Calculated properties

crystal  space group  method  result
Ag2In3Sn3  #21  HSEsol  cell volume (Z = 2) 373.7 Å³
Pd5SnSe2  I4/mmm  r2SCAN+rVV10  volume of the unit cell 288.0 Å³; number of atoms in the cell 16